Calculated properties

r2SCAN meta-GGA predicts that Al8Co3NiRu4 in I4/mmm has a unit cell volume of 396.6 Å³, a number of atoms in the cell of 32 and a volume per atom of 12.39 Å³.